{"compound": "Al3Zn3Mg", "space_group": "P6_3/m", "method": "r²SCAN", "DOS(EF) [per eV per atom]": 0.37}
{"compound": "VSr2O4", "space_group": "Pna2_1", "method": "r2SCAN+U", "largest on-site spin moment (sphere-integrated) [μ_B]": 0.72, "average spin splitting in the highest 1 eV of occupied states [eV]": 0.001, "mean spin splitting ⟨ΔEs⟩ of the empty bands (lowest 1 eV) [eV]": 0.003, "stabilization energy of the best altermagnetic state over the best competing magnetic state [meV per magnetic atom]": 0.2}
{"compound": "Nd2Si2O7", "space_group": "P2_1/c", "method": "r²SCAN", "remark": "4f levels left out", "slope of Eg versus pressure [meV/GPa]": 22.0, "theoretical volume deformation potential of the band gap aV [eV]": -2.35, "theoretical volume deformation potential of the minimum direct band gap [eV]": -2.35, "modulus of hydrostatic compression [GPa]": 107}
{"compound": "MgNiZn11", "space_group": "C2/m", "method": "r²SCAN", "shear modulus μ [GPa]": 20.5, "Young's modulus [GPa]": 57.3, "Poisson ratio (ν)": 0.40, "density ρ [g/cm³]": 7.09, "modulus of hydrostatic compression [GPa]": 93.2, "universal elastic anisotropy index": 4.0}